Computed values

## FeOsBi2I2 [P2/m]
SevenNet-0 (machine-learned potential) results
cell volume: 159.9 Å³
number of atoms in the cell: 6
volume per atom: 26.65 Å³

## Mo5ReSi2 [P4mm]
PBEsol results
cell volume (8 atoms): 115.4 Å³

## La4PdO8 [Cmmm]
r2SCAN+U+rVV10 results
cell volume: 368.2 Å³
number of atoms in the cell: 26

## cubic ZrCaF6 [Fm-3m, #225]
r2SCAN results
cell volume: 620.2 Å³
number of atoms in the cell: 32

## CdCu [Pnma, #62]
HSE06 results
cell volume (8 atoms): 130.8 Å³

## Rb3KSe2 [P-4m2]
PBEsol+D3 results
cell volume: 238.3 Å³
number of formula units Z: 1

## RuCu2O3 [C2/m, #12]
r2SCAN results
cell volume (Z = 4): 272.9 Å³

## PtCo4Si10 [C2/m, #12]
GFN1-xTB (tight binding) results
cell volume: 432.4 Å³
number of formula units Z: 2

## Sn2CGe [P-4m2, #115]
r2SCAN results
cell volume: 87.70 Å³
number of atoms in the cell: 4

## Mg2AsN3 [Cmc2_1, #36]
r2SCAN results
cell volume: 287.3 Å³
number of formula units Z: 4

## Sn3Cu3S8 [R-3m, #166]
r2SCAN+rVV10 results
cell volume (hexagonal axes): 819.4 Å³
number of atoms in the cell: 42

## Zn3SSe2 [Cc]
r2SCAN results
cell volume (24 atoms): 518.9 Å³
volume per atom: 21.62 Å³

## Ca3Cu3Ga6SnSi2 [C2]
r2SCAN results
cell volume: 558.9 Å³
number of formula units Z: 2

## Ag3Na3As2 [R-3m, #166]
HSE06 results
cell volume (hexagonal axes, 24 atoms): 570.7 Å³
volume per atom: 23.78 Å³

## VRu2Ge [Fm-3m, #225]
revPBE results
cell volume (16 atoms): 221.4 Å³

## Al3PtAu2 [P4/mmm]
LDA results
cell volume (Z = 1): 90.23 Å³
volume per atom: 15.04 Å³